DFT results

| crystal | symmetry | case | functional | remark | result |
|---|---|---|---|---|---|
| CsAsS | C2/m | - | r2SCAN+rVV10 | - | field gradient Vzz (Cs) -9.71 ×10²¹ V/m²; field gradient's asymmetry (Cs) 0.67; quadrupole coupling size (Cs) 0.805 MHz; highest NQR line (Cs) 0.164 MHz; field gradient Vzz (As) -15.6 ×10²¹ V/m²; field gradient's asymmetry (As) 0.27 |
| wadeite-type potassium tetrasilicate | - | T/K = 300 | r²SCAN | - | lattice thermal conductivity within one 100 nm grain (a) 2.8 W/(m K); lattice thermal conductivity within one 100 nm grain (b) 2.8 W/(m K); lattice thermal conductivity within one 100 nm grain (c) 5.7 W/(m K) |
| La₃Ta₂N₅Se₂ | I4/mmm, No. 139 | - | HSE06 with spin–orbit coupling | - | undoped carriers of each sign (600 K) 3.3e+16 per cm³; undoped carriers of each sign (900 K) 6.4e+17 per cm³ |
| TaNb₂In | P4/mmm, No. 123 | - | r²SCAN | - | plasma frequency 3.76 eV; rms Fermi velocity 4.52 ×10⁵ m/s; resistivity times mean free path 16.9 ×10⁻¹⁶ Ω m²; lowest plasma frequency 2.76 eV; highest plasma frequency 4.17 eV; resistivity times mean free path along best axis 14.3 ×10⁻¹⁶ Ω m² |
| P63/mmc Ru(0001) on Fm-3m PaN(111) | - | - | r2SCAN+rVV10 | - | work of separation 5.10 J/m²; shortest distance across 2.51 Å; contact potential 1.96 eV |
| CaNi3Al2 | P6/mmm | at 8 GPa | SevenNet-l3i5 (machine-learned potential) | - | lowest optical phonon at the zone centre (negative if imaginary) 32.85 cm⁻¹ |
| TaV₂Mo₆ | P1̄, No. 2 | - | r²SCAN | - | plasma frequency 6.68 eV; rms Fermi velocity 6.99 ×10⁵ m/s; resistivity times mean free path 8.26 ×10⁻¹⁶ Ω m²; lowest plasma frequency 6.10 eV; highest plasma frequency 7.28 eV; resistivity times mean free path along best axis 7.04 ×10⁻¹⁶ Ω m² |
| Ti₄Pd₄Au | I4/mmm, No. 139 | - | r²SCAN | - | shear modulus 47.8 GPa; Young's modulus 131 GPa; Poisson ratio 0.37; density 9.60 g/cm³; hydrostatic bulk modulus 166 GPa; universal anisotropy index 0.83 |
| Ti₃Ir₄Al | Pmma, No. 51 | - | r²SCAN | - | mean interband ε2 from 800 to 2500 nm 30 |
| TmAu3 | Pmmn | - | r²SCAN | - | states at the Fermi level 0.32 per eV per atom |
| Ta₃Ge₅As | C2, No. 5 | - | HSE | - | theoretical band gap 0.0 eV |
| Li4RhF7 | F-43m | - | r²SCAN | - | electron effective mass 1.80 m_e |
| Na₆Al₂As₃P | Cm, No. 8 | - | r²SCAN | without LO-TO splitting | highest zone-center phonon 386 cm-1 |
| ordered CdTe₀.₂₅Se₀.₇₅ | Pmm2, No. 25 | Te_Cd defect, 1a site at (0, 0, 0) | DD-RSH-CAM | - | transition level above valence band (+2/+1) 0.49 eV; transition level below conduction band (+2/+1) 1.21 eV; transition level above valence band (+1/0) 0.83 eV; transition level below conduction band (+1/0) 0.87 eV |
| MnV3Se8 | P63mc | - | r²SCAN | - | volume 21 Å³/atom |
| TbFe₂Zn₂₀ | Fd3̄m, No. 227 | - | r²SCAN | - | electrons per atom (filled shells, Tb 5d) 3.6; band centre from the Fermi level (filled shells, Tb 5d) -1.84 eV; electrons per atom (filled shells, Fe 3d) 7.2; band centre from the Fermi level (filled shells, Fe 3d) -1.83 eV; electrons per atom (filled shells, Zn 3d) 10; band centre from the Fermi level (filled shells, Zn 3d) -7.50 eV |